With DFT (r2SCAN), we obtain for VW2S4 (C2/m) an electronic DOS in a window of about ±0.4 eV centered on the Fermi energy of 0.317 states/eV per atom, a spin polarization P close to the Fermi level of 23.16 %, a Γ-point frequency of the computational cell's topmost phonon branch of 408.6 1/cm and a largest atomic spin magnetic moment of 2.360 μ_B. With DFT (r2SCAN), we obtain for SrAc2H4S2 (I4/mmm) (at 300 K) a grain-interior phonon thermal conductivity parallel to a at 100 nm grain size of 6.0 W m-1 K-1, a b-axis lattice thermal conductivity of a single 100 nm grain of 6.0 W m-1 K-1 and an intragrain lattice thermal conductivity along c for a grain size of 100 nm of 2.2 W m-1 K-1. With DFT (r2SCAN), we obtain for Ni2B (Pnma) a minimum nickel–boron bond distance d_min of 2.02 Å. With r2SCAN+U, we obtain for orthorhombic SnMnSb₂O₈ (Cmmm) (300 K) a grain-interior phonon thermal conductivity parallel to a at 100 nm grain size of 14 W m-1 K-1, a b-axis lattice thermal conductivity of a single 100 nm grain of 9.5 W m-1 K-1 and an intragrain lattice thermal conductivity along c for a grain size of 100 nm of 17 W m-1 K-1.